Al2NP (P1); r²SCAN; unit cell volume (Z = 2) 117.3 Å³
sodium aluminum selenide (NaAlSe2) (I-42d, no. 122); r²SCAN; unit cell volume (Z = 4) 418.7 Å³; volume per atom 26.17 Å³
silver iridium tungsten oxide (Ag2IrWO6) (P2/m, no. 10); r²SCAN; unit cell volume 1105 Å³; number of atoms in the cell 80
bismuth iron nickel sulfide (Bi3FeNi2S8) (R-3m, no. 166); GGA-PBE (remark: doubtful); unit cell volume (hexagonal axes) 909.4 Å³; number of atoms in the cell 42
ordered Cd0.2Zn0.8S0.6Te0.4 (R3m, no. 160); WC; unit cell volume (hexagonal axes) 724.8 Å³; number of atoms in the cell 30
Mg2SnZnO4 (Pmm2); rVV10; unit cell volume 99.50 Å³; number of formula units Z 1
sodium ytterbium sulfide (NaYbS2) (R-3m, no. 166); PBE+D3; unit cell volume (hexagonal axes) 256.1 Å³; number of atoms in the cell 12
lithium thulium oxide (LiTmO2) (Pnma, no. 62); r²SCAN; unit cell volume 187.8 Å³; number of formula units Z 4
cesium samarium titanium sulfide (CsSmTiS4) (P2_1/m, no. 11); r2SCAN+rVV10; unit cell volume (14 atoms) 397.9 Å³
tantalum niobium nitride (TaNbN) (P4/nmm, no. 129); GGA-PBEsol; unit cell volume 77.12 Å³; number of formula units Z 2
Au2GeSe3 (Cc); PET-MAD-S 1.6 (machine-learned potential); unit cell volume (24 atoms) 601.3 Å³
indium strontium nitride (InSrN) (P4_2/mmc, no. 131); GGA-PBE; unit cell volume (Z = 2) 136.3 Å³